{"compound": "Ru", "space_group": "R-3m", "method": "r2SCAN", "bulk modulus [GPa]": 336, "measured": "Ru (P63/mmc): bulk modulus 320.8 GPa (300 K)"}
{"compound": "Fe23O32", "space_group": "C2/m", "method": "r2SCAN+U", "density [g/cm³]": 5.02, "energy above competing phases [meV/atom]": 13}
{"compound": "Sr3VO6", "space_group": "Cmc21", "method": "derived from displacements and Berry phases for the dielectric response (r2SCAN)", "lowest polar vibration [cm⁻¹]": 84}
{"compound": "Pd2AuBr6", "space_group": "C2/m", "method": "r2SCAN+rVV10 shifted to the HSE06 gap", "refractive index at 589 nm (perpendicular to the ab plane)": 2.35, "refractive index at 589 nm (along a)": 2.82, "refractive index at 589 nm (along b)": 3.14}